Simulation summary

* C8H16BaN4O9S2 (space group P-1): r²SCAN+rVV10 computed lowest direct bandgap 3.24 eV
* (NH4)2Zn2P6O18·8H2O (space group P-1): hybrid DFT (HSE06) computed lowest direct bandgap 7.05 eV, computed electronic band gap Eg with SOC included 6.99 eV
* γ-Na2UF6: r²SCAN+U computed lowest direct bandgap 2.08 eV, computed electronic band gap Eg with SOC included 1.84 eV
* Cs3KLiInSn3 (space group Cc): hybrid DFT (HSE06) computed lowest direct bandgap 1.18 eV, computed electronic band gap Eg with SOC included 1.17 eV